Calculated properties

SevenNet-l3i5 (machine-learned potential) gives CaRhAl5 in P4/mmm a unit-cell volume (7 atoms) of 130.1 Å³.
PBE gives KCu2TaS4 in Ama2 a unit-cell volume (Z = 4) of 789.4 Å³ and a volume per atom of 24.67 Å³.
optB88-vdW gives CaIn2Si2 in P-3m1 a unit-cell volume of 123.2 Å³ and a number of formula units Z of 1.
r2SCAN+rVV10 gives CaSnSeO6 in P312 a unit-cell volume of 112.1 Å³ and a number of formula units Z of 1.
PBE+D3(BJ)+SOC gives tin monoxide in Pmn21 (remark: doubtful: it relaxed to a cell whose proportions differ from the given one's by over 8%) a unit-cell volume (Z = 2) of 70.28 Å³.
PBE gives NbRh2CuAl8 in Cmmm a unit-cell volume (Z = 2) of 432.4 Å³ and a volume per atom of 18.02 Å³.
PBE predicts that LaNbO4 in P-4m2 has a unit-cell volume (6 atoms) of 76.99 Å³.
r2SCAN gives PdSi6 in P21/m a unit-cell volume of 1042 Å³ and a number of atoms in the cell of 56.
MACE-MPA-0 (machine-learned potential) gives MgYPd5As2 in P4/mmm a unit-cell volume (9 atoms) of 154.7 Å³.
r2SCAN+rVV10 predicts that TlScS2 in R-3m has a unit-cell volume (hexagonal axes) of 274.4 Å³ and a number of formula units Z of 3.
PET-MAD-S 1.6+D3(BJ) (machine-learned potential) predicts that Y3Sc2InN6 in Pm has a unit-cell volume of 157.3 Å³ and a number of atoms in the cell of 12.
r2SCAN predicts that Sr2HfRuO6 in I4/m has a unit-cell volume of 257.3 Å³ and a number of formula units Z of 2.
r2SCAN gives Ir2Ga2Ge in Pbcn a unit-cell volume (40 atoms) of 619.6 Å³.
PET-OMat-S (machine-learned potential) predicts that ordered Hf0.5Ti0.5Ge in P2/m has a unit-cell volume of 70.28 Å³ and a number of atoms in the cell of 4.
r2SCAN predicts that Mg3Rh in P4/mmm has a unit-cell volume (Z = 1) of 73.16 Å³.
BLYP gives ordered BeSe0.5S0.5 in P-4m2 a unit-cell volume (4 atoms) of 65.73 Å³.
PBEsol gives AlScGe2O7 in C2 a unit-cell volume of 249.2 Å³ and a number of atoms in the cell of 22.
r2SCAN+U predicts that Cs3BaNi2F9 in P-3m1 has a unit-cell volume of 262.3 Å³, a number of atoms in the cell of 15 and a volume per atom of 17.49 Å³.
r2SCANh predicts that CuAl2AsN4 in I-4 has a unit-cell volume (16 atoms) of 169.1 Å³ and a volume per atom of 10.57 Å³.
r2SCAN+U+rVV10 predicts that Cs2CdCrCl6 in I4/mmm has a unit-cell volume (Z = 2) of 546.8 Å³ and a volume per atom of 27.34 Å³.
r2SCAN gives SrRh5As2 in Immm a unit-cell volume (16 atoms) of 269.3 Å³.
PBEsol predicts that cesium sodium bismuth chloride in Fm-3m has a unit-cell volume (40 atoms) of 1261 Å³.
PBEsol predicts that MnP-type nickel monosilicide in Pnma has a unit-cell volume of 94.46 Å³, a number of atoms in the cell of 8 and a volume per atom of 11.81 Å³.
r2SCAN+rVV10 gives KSbSe2 in C2/c a unit-cell volume of 514.4 Å³ and a number of atoms in the cell of 16.